{"compound": "AlGaAs₂ (100) [zincblende (110)] on top of HoN (100)", "method": "r2SCAN+rVV10 with HSE06 band edges", "remark": "4f levels left out", "valence-band offset (film minus the substrate) [eV]": 0.51, "conduction-band offset (film minus the substrate) [eV]": 1.43}
{"compound": "triclinic Sc₁₃Ni₂", "space_group": "P1̄, No. 2", "method": "r2SCAN meta-GGA", "average Bader charge of Sc [e]": 0.48, "average Bader charge of Ni [e]": -3.09}
{"compound": "tetragonal BaSrPdO₄", "space_group": "I4mm, No. 107", "method": "r2SCAN meta-GGA", "absorption cross section per unit volume of a small sphere in water from 400 to 700 nm [μm²/μm³]": 14, "absorption cross section per unit volume of a small sphere in water from 700 to 1350 nm [μm²/μm³]": 8.9}
{"compound": "monoclinic Ag₂PdP₂O₇", "space_group": "C2/c, No. 15", "system": "holes", "method": "HSE06 with spin–orbit coupling", "Seebeck coefficient (1e+18 cm⁻³ doping, 300 K) [uV/K]": 625, "Seebeck coefficient (1e+19 cm⁻³ doping, 300 K) [uV/K]": 428, "Seebeck coefficient (1e+20 cm⁻³ doping, 300 K) [uV/K]": 240, "Seebeck coefficient (1e+21 cm⁻³ doping, 300 K) [uV/K]": 93}
{"compound": "Ag3InF8", "space_group": "P1", "method": "PBEsol+U", "remark": "without LO-TO splitting", "maximum zone-center phonon frequency (no LO-TO splitting) [cm-1]": 478}
{"compound": "tetragonal Hf₂CoRh", "space_group": "P4/mmm, No. 123", "method": "r2SCAN meta-GGA", "net magnetization [μ_B/atom]": 0.37}
{"compound": "monoclinic Tl₂TeI₆", "space_group": "P2₁/c, No. 14", "method": "r2SCAN+rVV10", "G [GPa]": 6, "E [GPa]": 15}
{"compound": "glassy Si₀.₆₇B₀.₂₈Li₀.₀₅O₁.₇₈₅", "method": "r2SCAN with HSE06's shift", "remark": "a learned potential made the glass", "theoretical Tauc gap [eV]": 7.921, "refractive index at a wavelength of 633 nm": 1.477}
{"compound": "MnIn2AlS6", "space_group": "C2/c", "method": "r2SCAN meta-GGA", "effective mass of electrons [m₀]": 3.80}
{"compound": "orthorhombic ScZnAu₄", "space_group": "Cmmm, No. 65", "method": "DFT (PBEsol)", "lowest ω_opt(Γ) (< 0 if imaginary) [cm-1]": 11.22}
{"compound": "monoclinic Co₂OsGe₄Te₂", "space_group": "P2₁/c, No. 14", "method": "r2SCAN meta-GGA", "density [g/cm^3]": 8.53, "energy above the convex hull of competing phases [meV per atom]": 75, "crystal binding energy relative to isolated atoms [eV per atom]": 4.22}
{"compound": "tetragonal Sc₂MnFe₅B₂", "space_group": "P4/mbm, No. 127", "method": "r2SCAN meta-GGA", "average Bader charge of Sc [e]": 1.50, "average Bader charge of Mn [e]": 0.05, "average Bader charge of Fe [e]": -0.23, "average Bader charge of B [e]": -0.96}
{"compound": "SrCaSi", "space_group": "Pnma", "system": "La on Sr's site, in the growth that favours it most", "method": "r2SCAN with HSE06 band edges", "defect formation energy of the +1 charge state for EF at the valence band edge [eV]": -0.41, "defect formation energy of the 0 charge state for EF at the valence band edge [eV]": 0.44}
{"compound": "amorphous Hf56Ta23Y21 oxide", "method": "r2SCAN with HSE06's shift", "remark": "a learned potential made the glass", "theoretical Tauc gap [eV]": 5.064, "refractive index at a wavelength of 633 nm": 2.070}
{"compound": "trigonal GaAl₂P₃", "space_group": "P3m1, No. 156", "method": "r2SCAN meta-GGA", "theoretical VBM–CBM gap [eV]": 1.76}
{"compound": "Hg3Ag", "space_group": "Cmmm", "method": "DFT-LDA", "mean atomic volume [Å³ per atom]": 20.3}